Simulation summary

r²SCAN+U+rVV10 gives FeP5O15 (P2_1/m) an energy above the convex hull of 126 meV per atom and a ρ of 2.56 g/cm3. r²SCAN+U predicts that MgFe3Cr8O16 (P-4m2) has an energy above the convex hull of 0.0 meV per atom and a ρ of 4.87 g/cm3. r²SCAN+rVV10 predicts that C16H15NO2 (P1) has an energy above the convex hull of 173 meV per atom, an energy of cohesion of 5.10 eV/atom and a ρ of 1.35 g/cm3. r²SCAN+rVV10 predicts that Rb4Br3F (P2/c) has an energy above the convex hull of 60 meV per atom, an energy of cohesion of 3.24 eV/atom and a ρ of 3.53 g/cm3.